Q: What does DFT-r2SCAN give for LaAu2Ge2 (space group I4/mmm) (remark: metallic, and in good metals electrons carry most of the heat)?
A: The electronic thermal conductivity by Wiedemann Franz at 300 K (PBEsol) is 30 W/(m K), the bulk over shear modulus is 2.66, the longitudinal sound speed is 3.74 km/s, the transverse sound speed is 1.87 km/s, the mean sound speed is 2.10 km/s, the Debye temperature is 227 K and the minimum lattice thermal conductivity is 0.55 W/(m K).

Q: What does DFT-r2SCAN give for HfTi₂NiCu₂Al₃ (space group Amm2) (remark: metallic, and in good metals electrons carry most of the heat)?
A: The electronic thermal conductivity by Wiedemann Franz at 300 K is 16 W/(m K), the bulk over shear modulus is 1.82, the longitudinal sound speed is 6.10 km/s, the transverse sound speed is 3.44 km/s, the mean sound speed is 3.82 km/s, the Debye temperature is 463 K and the minimum lattice thermal conductivity is 1.2 W/(m K).

Q: What does DFT-r2SCAN give for CaIn₅O₈ (space group F4̄3m) (remark: metallic, and in good metals electrons carry most of the heat)?
A: The electronic thermal conductivity by Wiedemann Franz at 300 K is 4.5 W/(m K), the bulk over shear modulus is 3.35, the longitudinal sound speed is 5.61 km/s, the transverse sound speed is 2.59 km/s, the mean sound speed is 2.92 km/s, the Debye temperature is 359 K and the minimum lattice thermal conductivity is 1.0 W/(m K).

Task: estimate the DFT-r2SCAN result for Nb₃Ir (space group Pm3̄n) (remark: metallic, and in good metals electrons carry most of the heat).
Answer: electronic thermal conductivity by Wiedemann Franz at 300 K 24 W/(m K), bulk over shear modulus 2.11, longitudinal sound speed 5.77 km/s, transverse sound speed 3.11 km/s, mean sound speed 3.47 km/s, Debye temperature 402 K and minimum lattice thermal conductivity 1.0 W/(m K)
Experimentally, it has a Debye temperature of 409 K (A15).